Simulation summary

Calculations on Nowotny–Juza LiCdN with r²SCAN+D3(BJ) yield a heat of formation of -0.08 eV per atom.
Calculations on rhombohedral Al2CO (aluminum monoxycarbide) (R-3m) with DFT-HSE06 yield a heat of formation of -1.21 eV per atom.
Calculations on rhombohedral BaTh2O2N2 (R-3m) with r²SCAN+rVV10 yield a heat of formation of -2.65 eV per atom.
With r²SCAN+U, we obtain for cubic MoBr3 (molybdenum tribromide) (Pm-3m) a heat of formation of -0.54 eV per atom. Measurements on MoBr3 (phase not stated) find a formation enthalpy of -284 kJ/mol (298 K).
With optB88-vdW, we obtain for orthorhombic La2ZnPbSi2 (Imm2) (remark: doubtful: it includes the strain energy of another functional's geometry) a heat of formation of -0.42 eV per atom.
With DFT-PBEsol, we obtain for In2GaN3 (Immm) a heat of formation of 0.09 eV per atom.
Calculations on Cs2MnO3 (C2/m) with r²SCAN+U yield a heat of formation of -1.72 eV per atom.
Calculations on hexagonal Mo2AsP (P-6m2) with DFT-r2SCAN yield a heat of formation of -0.49 eV per atom.